| compound | space group | case | measured | functional | result |
|---|---|---|---|---|---|
| CaCu2Al3 | P6/mmm | - | - | r²SCAN | energy of formation -0.36 eV per atom |
| Au2 Ba2 Ge1 Si1 | P-6m2 | - | - | r²SCAN | lowest optical vibration at Γ 48 cm⁻¹; highest vibration at Γ, without the longitudinal shift 239 cm⁻¹ |
| rhombohedral Bi | R-3m | (10-11) surface, 7.5 Å film | Bi (R-3m): work function = 4.4 eV (average of many determinations) | GGA-PBE | work function 4.28 eV |
| F6 Fr2 Ti1 | P6₃mc | - | - | HSE | net moment 0.00 μB per atom |
| SrNiSb | I41md | - | - | PBEsol with the coupling to phonons | Sommerfeld coefficient γ 4.87 mJ/(mol K²) |
| Sc3Pt3Sn2 | P63/mcm | - | - | r²SCAN | computed band gap 0.00 eV |
| fluorite-type PtGa₂ | - | - | - | r²SCAN | density of states within about 0.2 eV of the Fermi level 0.351 states/eV per atom; mean Fermi velocity 11.45 10⁵ m/s |
| Ga1 In3 S4 | I-42m | - | - | GGA-PBE | volume 25.7 Å³ per atom |